Calculated properties

Within r²SCAN+rVV10, cubic GeTe(100) with a tetragonal Ba2SnO4(001) overlayer is found to have a work of separation of 0.59 J/m2, a shortest film–substrate distance of 2.06 angstrom and an interface dipole potential of -3.76 eV.
CaNi2Zn9 intermetallic in I41/amd was studied in DFT (r2SCAN), where its absorption cross section per particle volume (C_abs/V) for a small sphere immersed in water, 400 to 700 nm equals 15 μm²/μm³ and its absorption cross section per particle volume (C_abs/V) for a small sphere immersed in water, 700 to 1350 nm equals 4.0 μm²/μm³.
Al on Si's site in RbBaScSi3O9 in P21/c (site 4e at 0.25 0.75 0.82, in the growth that favours it most) was studied in r²SCAN with HSE06 band edges (remark: further charges may be stable), where its formation energy with the Fermi level at midgap equals 0.55 eV.
yttrium cobalt bromide (Y6CoBr10) in P-1 was studied in r²SCAN+rVV10 shifted to the HSE06 gap, where its computed optical absorption onset relative to Eg equals 0.07 eV, its absorption threshold for vertical transitions at α = 10 μm⁻¹ equals 1.64 eV, its direct contribution to the absorption coefficient at 589 nm equals 15 per μm and its theoretical maximum power conversion efficiency of a 0.5 μm thick solar cell from direct absorption equals 21.9 %.
MgIn4P4Te in R3m was studied in r²SCAN+rVV10, where its formation energy from the elements equals -0.45 eV/atom.
Ni2CoV3(PO4)6 in P1 was studied in r²SCAN+U, where its pressure coefficient of the band gap dE_g/dP equals 0.4 meV/GPa, its computed hydrostatic deformation potential of the gap (dE_g/dlnV) equals -0.06 eV, its logarithmic derivative of the magnetic moment with respect to volume equals 0.15 and its modulus of hydrostatic compression equals 144 GPa.
Gd2Co2B3C in P1 was studied in hybrid DFT (HSE06), where its computed bandgap equals 0.00 eV.
Ge in I4/mmm was studied in DFT (r2SCAN), where its lightness in the CIE L*a*b* color space equals 73, its a* value equals -1, its b* equals -6 and its colour coordinate C* (CIELAB) equals 6.
Within BEEF-vdW, Ca5(PO4)3F in P63/m is found to have a unit-cell edge length a of 9.541 angstrom and a unit cell dimension c of 6.933 angstrom. Experimentally, Ca5(PO4)3F (P63/m) has a = 9.367, c = 6.884 Å (fluorapatite, X-ray diffraction).
Mg4NiRh intermetallic in I422 was studied in DFT (r2SCAN), where its unscreened Drude ħω_p equals 5.66 eV, its minimum Drude plasma frequency over polarization directions equals 4.50 eV, its lowest plasmon energy ħω_pl equals 9.37 eV, its LSPR quality factor −ε′/ε″ (λ = 633 nm) equals 0.33, its solar absorptance of an opaque sample equals 37 % and its visible light transmittance of a 10 nm film equals 33 %.
Within r²SCAN+rVV10, C16H12Cl2OS in P21 is found to have a volume of 10.6 A^3/atom.
Within DFT (r2SCAN), Gd4Zr3O12 in P-1 (at 300 K) is found to have a wavenumber below which modes carry 50% of the heat in a polycrystal with 100 nm grains of 71 cm⁻¹ and a wavenumber below which modes carry 90% of the heat in a polycrystal with 100 nm grains of 193 cm⁻¹.
Within hybrid DFT (HSE06), Tl3NiMn2Cl9 in P-3m1 is found to have a computed lowest direct bandgap of 3.72 eV and a computed fundamental gap including spin–orbit effects of 3.70 eV.
Within DFT (r2SCAN), Sc4FeAu in C2/c is found to have a largest sphere-integrated spin magnetisation of 1.76 Bohr magnetons.
Within r²SCAN+rVV10, Cs2KNbBr6 in C2/m is found to have a volume of 36.5 A^3/atom.
Electrons in RbAuCl4 in C2/c was studied in HSE06 + spin-orbit coupling (remark: The electrons are so heavy that they may hop rather than move in bands, which the calculation assumes), where its thermopower S with 1e+18 carriers/cm³ at 900 K equals -805 μV K⁻¹, its thermopower S with 1e+19 carriers/cm³ at 900 K equals -606 μV K⁻¹, its thermopower S with 1e+20 carriers/cm³ at 900 K equals -407 μV K⁻¹ and its thermopower S with 1e+21 carriers/cm³ at 900 K equals -203 μV K⁻¹.
Within r²SCAN+rVV10, CdAlGeAs3 in P-4 is found to have a crystallographic density Dx of 5.01 g/cm3, a signed distance to the hull of all other phases (positive above) of 10 meV/atom and a cohesive energy of 3.33 eV/atom.
Within DFT (r2SCAN), LiLu2O3H in Immm (keeping the LiLa2O3H lattice) is found to have a lowest zone-center optical phonon frequency (negative if imaginary) of -299.1 cm⁻¹.
La3CuAl3Sn2 intermetallic in P-62m was studied in DFT (r2SCAN), where its 5d-projected local density of states at the Fermi level per eV per lanthanum atom equals 0.64, its 4f-projected local density of states at the Fermi level per eV per lanthanum atom equals 0.072, its 3d-projected local density of states at the Fermi level per eV per copper atom equals 0.16, its 3p-projected local density of states at the Fermi level per eV per aluminum atom equals 0.24, its 5s-projected local density of states at the Fermi level per eV per tin atom equals 0.013 and its 5p-projected local density of states at the Fermi level per eV per tin atom equals 0.33.
Mn4CrO8 in C2/m was studied in r²SCAN+U, where its conduction-band density-of-states effective mass equals 1.6 m0, its Nc at 300 K equals 4.9e+19 cm^-3, its separation between the lowest conduction band and the next one of the same spin equals 0.60 eV, its hole effective mass mp* equals 1.7 m0, its m*_DOS,h equals 1.8 m0 and its effective density of states in the valence band at 300 K equals 5.9e+19 cm^-3.
Hf on Si's site next to Zr on Si's site in α-quartz SiO2 in P3221 was studied in DFT (r2SCAN), where its binding energy Eb (Hf_{Si}^× + Zr_{Si}^× -> (Hf_{Si}-Zr_{Si})^×, energy released on pairing) equals -0.23 eV and its binding energy Eb (Hf_{Si}^× + Zr_{Si}′ -> (Hf_{Si}-Zr_{Si})′, energy released on pairing) equals 0.25 eV.
Hf4NbC2N3 in I4mm was studied in optPBE-vdW (remark: doubtful: it includes the strain energy of another functional's geometry), where its formation energy from the elements equals -1.48 eV/atom.
Mobile electrons in Zn2TeSe in R3m was studied in HSE06 + spin-orbit coupling, where its thermopower S with 1e+18 carriers/cm³ at 600 K equals -336 μV K⁻¹, its thermopower S with 1e+19 carriers/cm³ at 600 K equals -156 μV K⁻¹ and its thermopower S with 1e+20 carriers/cm³ at 600 K equals -49 μV K⁻¹.
CsTa(PO4)2 in P-3 was studied in r²SCAN+rVV10, where its volume equals 16.1 A^3/atom.